Pt2B [P63/mmc] | r2SCAN | magnetization M 0.0 Bohr magnetons per atom
TcOCl2·2H2O [I222] | r²SCAN+rVV10 (remark: the magnetic order is undecided) | magnetization M 0.0 Bohr magnetons per atom
KAg2F4 (potassium silver fluoride) [I4/mmm, No. 139] | r²SCAN+rVV10 | magnetization M 0.0 Bohr magnetons per atom
Mo2Si4O7(PO4)4 [P-1, No. 2] | r²SCAN+U | magnetization M 0.0 Bohr magnetons per atom
LiScSi2O6 [Pbcn, No. 60] | r2SCAN | magnetization M 0.0 Bohr magnetons per atom
Ag2CoTe2 (silver cobalt telluride) [Ibam, No. 72] | r2SCAN | magnetization M 0.0 Bohr magnetons per atom
InCrO3 (indium chromium oxide) [R-3, No. 148] | r²SCAN+U (remark: the magnetic order is undecided) | magnetization M 0.6 Bohr magnetons per atom
InTeI [P21/c] | r²SCAN+rVV10 | magnetization M 0.0 Bohr magnetons per atom
KFe2F6 (potassium iron fluoride) [P4/mmm, No. 123] | r²SCAN+U | magnetization M 0.0 Bohr magnetons per atom
RhVO4 (rhodium vanadium oxide) [P21212, No. 18] | r2SCAN | magnetization M 0.0 Bohr magnetons per atom
Sc5Sb3 (scandium antimonide) [P4/nmm, No. 129] | PBEsol (remark: the magnetic order is undecided) | magnetization M 0.1 Bohr magnetons per atom
Ti3RhN (titanium rhodium nitride) [P4/mmm, No. 123] | r2SCAN | magnetization M 0.0 Bohr magnetons per atom
Na2Sr2Tl intermetallic [I4/mmm, No. 139] | PBEsol | magnetization M 0.0 Bohr magnetons per atom
Tl4CuInTe4 [I222] | r²SCAN+rVV10 | magnetization M 0.0 Bohr magnetons per atom
Cs4CdO3 [C2/c] | r2SCAN | magnetization M 0.0 Bohr magnetons per atom
FeCo2Ni2Al3 intermetallic [Fmmm, No. 69] | r2SCAN | magnetization M 0.8 Bohr magnetons per atom
RbSiHSe [C2/m, No. 12] | r²SCAN+rVV10 | magnetization M 0.0 Bohr magnetons per atom
Sr2CuO3 (strontium copper oxide) [Immm, No. 71] | vdW-DF-cx | magnetization M 0.0 Bohr magnetons per atom
NaCu2Mo2Cl9 (sodium copper molybdenum chloride) [P-6, No. 174] | r2SCAN | magnetization M 0.0 Bohr magnetons per atom
Mo3Al2B10 [R-3m] | r²SCAN+rVV10 | magnetization M 0.0 Bohr magnetons per atom
V4O9 (vanadium oxide) [Cm, No. 8] | r2SCAN | magnetization M 0.2 Bohr magnetons per atom
Be2Cl3F [P-31m] | r²SCAN+rVV10 | magnetization M 0.0 Bohr magnetons per atom
KGeCl3 [R3c, No. 161] | r2SCAN | magnetization M 0.0 Bohr magnetons per atom
PSBr [Pbcm, No. 57] | r²SCAN+D4 | magnetization M 0.0 Bohr magnetons per atom
K3AgCoO4 (potassium silver cobalt oxide) [C2, No. 5] | r2SCAN | magnetization M 0.0 Bohr magnetons per atom
AlP3O9 [R32, No. 155] | r2SCAN | magnetization M 0.0 Bohr magnetons per atom
MgPdCuAu intermetallic [I-4m2, No. 119] | r2SCAN | magnetization M 0.0 Bohr magnetons per atom
BaSrSm2Se4S [Cmc21, No. 36] | PBE (remark: 4f moments left out) | magnetization M 0.0 Bohr magnetons per atom
LiSrBi2Br (lithium strontium bismuth bromide) [Pmmn, No. 59] | r²SCAN+rVV10 | magnetization M 0.0 Bohr magnetons per atom
Na3YF6 (sodium yttrium fluoride) [R3, No. 146] | r2SCAN | magnetization M 0.0 Bohr magnetons per atom
Nd2PtIn [Fm-3m] | r2SCAN (remark: 4f moments left out) | magnetization M 0.0 Bohr magnetons per atom
KTaSiS5 [P1] | r²SCAN+rVV10 | magnetization M 0.0 Bohr magnetons per atom